Compound, Symmetry, System, Functional, Remark, Result
Ba3SiO5 (tribarium silicate), I4/mcm, "Au(Si), substitution level 1/4", HSE06, doubtful, computed maximum bandgap in the neighbourhood of the Fermi energy 2.070 eV
La5Ge3, P6_3/mcm, -, r2SCAN, -, Curie transition temperature 201 K; mean-field ordering temperature 334 K; θ_CW 310 K; bandwidth of the spin-wave dispersion 801 meV
BaSr2(PO4)2, R-3m, n-type carriers, r2SCAN + SOC, -, thermopower at 300 K for a doping level of 1e+18 cm⁻³ -628 μV K⁻¹; thermopower at 300 K for a doping level of 1e+19 cm⁻³ -430 μV K⁻¹; thermopower at 300 K for a doping level of 1e+20 cm⁻³ -235 μV K⁻¹; thermopower at 300 K for a doping level of 1e+21 cm⁻³ -66 μV K⁻¹
Pt(110) on SiGe(110), -, -, r2SCAN+rVV10, this method failed a lab check: work of separation, work of separation W_sep 5.07 J m⁻²
TiRh2Sn, Fmmm, -, optB86b-vdW, -, density of electronic states g(E) within roughly 0.4 eV on either side of the Fermi level 0.631 states/eV per atom
HfGe2O6, C2/c, -, G0W0 with the Bethe-Salpeter equation (from r2SCAN), -, computed G0W0+BSE optical gap 6.14 eV; lowest direct exciton energy (G0W0+BSE) 6.17 eV; computed E_b of the optical-gap exciton 0.81 eV
Nb2P4O15, P2_1, -, r2SCAN, -, elastic constant C44 51.0 GPa; elastic constant C55 37.1 GPa; elastic constant C66 52.9 GPa; elastic constant C15 -9.6 GPa; elastic constant C25 -4.1 GPa; elastic constant C35 -2.3 GPa
C11H9NO2Se, P-1, -, r2SCAN+rVV10, -, convex hull distance ΔE_hull 368 meV per atom; cohesive energy E_c 4.95 eV per atom; density ρ 1.79 g/cm3